[DFT-HSE06] Ni2Si3 (P63/mmc): cell volume V (10 atoms) = 127.6 Å³
[DFT-r2SCAN] Nb5V3 (P4/mmm): cell volume V (8 atoms) = 130.2 Å³
[MACE-MPA-0 (machine-learned potential)] NbTiZrN3 (Imm2): cell volume V (12 atoms) = 131.9 Å³, volume per atom = 10.99 Å³
[PET-OMat-S+D3(BJ) (machine-learned potential)] C2H6Hg (P21/c): cell volume V (Z = 2) = 190.9 Å³